First-principles data

r2SCAN meta-GGA gives Sr2Pd7 (space group R-3m) a magnetic moment of 0.42 μB/formula unit.
r2SCAN meta-GGA gives Fe2CuGe2 (space group Pmma, no. 51) a total spin moment of 0.00 μB/formula unit.
optB88-vdW gives MnPt3O8 (space group R-3m, no. 166) (remark: not the ground state) a net moment per formula unit of 3.0 μB.
r2SCAN+rVV10 gives perovskite CaTcO3 a total magnetic moment per formula unit of 0.00 μB.
DFT (PBEsol) predicts that CrBiSe2 (space group R-3m) has a net moment per formula unit of 0.00 μB.
r2SCAN meta-GGA gives Ba3NbFe2S9 (space group P-3m1) (remark: another spin order may be lower) a magnetic moment of 8.71 μB/formula unit.
r2SCAN meta-GGA gives Na2UF6 (space group P321) (remark: other calculations of this phase find no net moment) a total magnetization of 2.00 μB per formula unit.
r2SCAN+rVV10 gives NaLaO2 (space group I41/amd) a magnetic moment of 0.00 μB per formula unit.
r2SCAN meta-GGA gives Rh2Sb (space group Fm-3m) a magnetic moment of 0.00 μB per formula unit.
HISS gives Ba2CuGe2O7 (space group P-421m, no. 113) (remark: other calculations of this phase find no net moment) a total magnetic moment of 1.00 μB/formula unit.
r2SCAN+rVV10 gives CrSeBr (space group Pmmn) (remark: the magnetic order is undecided) a magnetic moment per formula unit of 3.0 μB.
r2SCAN meta-GGA predicts that FePd2Au2 (space group I4/mmm, no. 139) (remark: the magnetic order is undecided) has a net moment of 0.00 μB/formula unit.
DFT-LDA predicts that MnB2 (space group P6/mmm, no. 191) (remark: not the ground state) has a magnetic moment of 1.75 μB/formula unit.
r2SCAN+SOC predicts that rutile CrO2 (remark: not the ground state) has a total spin moment of 0.00 μB per formula unit.
r2SCAN meta-GGA gives IrNi11 (space group P-62m, no. 189) a total magnetization of 8.57 μB per formula unit.
r2SCAN meta-GGA gives Sc3Ti4WRu4Os4 (space group Fm-3m) a M_tot per f.u. of 0.00 μB.
DFT (PBEsol) predicts that BaFe2Sb2 (space group I4/mmm) (remark: not the ground state) has a total spin moment of 4.28 μB per formula unit.
DFT (PBE) predicts that ScTiSn (space group P63/mmc, no. 194) has a magnetic moment of 0.00 μB per formula unit.
DFT (PBEsol) predicts that rock-salt HoAs (remark: not the ground state) has a magnetic moment of 3.84 μB/formula unit.
r2SCAN meta-GGA gives MgBe2B2C (space group I4/mmm, no. 139) a total magnetic moment of 0.00 μB per formula unit.
TM predicts that Fe4Al3Ge (space group P4/mmm) (remark: other calculations of this phase find no net moment) has a magnetic moment of 1.64 μB/formula unit.
r2SCAN meta-GGA predicts that Ag2InGaS4 (space group I-4) has a magnetic moment of 0.00 μB per formula unit.
r2SCAN meta-GGA predicts that RbC2O2 (space group C2/m, no. 12) has a magnetic moment per formula unit of 0.00 μB.
HSE06 hybrid DFT gives Sr3GaN3 (space group P63/m, no. 176) a total spin moment of 0.00 μB per formula unit.